Calculated properties

r2SCAN+rVV10 gives NaCl-type barium sulphide a cell volume (Z = 4) of 261.2 Å³ and a volume per atom of 32.65 Å³.
r2SCAN gives rhombohedral silver orthovanadate (R3c) a cell volume (hexagonal axes) of 686.9 Å³ and a number of formula units Z of 6.
r2SCAN predicts that Ca2Ni6As5 (I4/mmm) has a cell volume of 403.8 Å³ and a number of formula units Z of 2.
PET-OMAD-S (machine-learned potential) predicts that Sc6ZnGeN8 (P-42m) has a cell volume of 215.8 Å³, a number of atoms in the cell of 16 and a volume per atom of 13.49 Å³.